Crystal, Space group, Theory, Result
UNF, P4/nmm, r2SCAN, "sizes of spin moments (with spin-orbit coupling, U) 1.53 μB"
Ti2VPtN, P4/mmm, r2SCAN, "sizes of spin moments (with spin-orbit coupling, V) 1.23 μB"
V2CrIr9, P4/mmm, r2SCAN, "sizes of spin moments (with spin-orbit coupling, V) 0.24 μB; sizes of spin moments (with spin-orbit coupling, Cr) 2.43 μB; net spin moment (with spin-orbit coupling) 1.78 μB per formula unit"
Sr2CeI6, C2/m, r2SCAN+rVV10, "sizes of spin moments (with spin-orbit coupling, Ce) 1.55 μB; net spin moment (with spin-orbit coupling) 1.99 μB per formula unit"
Hg2PuF8, I-4, r2SCAN+U, "sizes of spin moments (with spin-orbit coupling, Pu) 3.35 μB; net spin moment (with spin-orbit coupling) 3.84 μB per formula unit"
SrPu(BO3)2, R-3, r2SCAN, "sizes of spin moments (with spin-orbit coupling, Pu) 3.43 μB; net spin moment (with spin-orbit coupling) 3.84 μB per formula unit"
Hf6FeAs2, P-62m, r2SCAN, "sizes of spin moments (with spin-orbit coupling, Fe) 1.41 μB"
SrPuH2Cl8, C2/m, r2SCAN+rVV10, "sizes of spin moments (with spin-orbit coupling, Pu) 3.66 μB; net spin moment (with spin-orbit coupling) 3.85 μB per formula unit"